r²SCAN+rVV10 gives Th2HfTe7 [P21/m] a magnetic moment of 0.00 μB per formula unit.
HSE06 predicts that CaMnOS [Cmc2_1] (remark: not the ground state) has a magnetic moment of 5.0 μB per formula unit.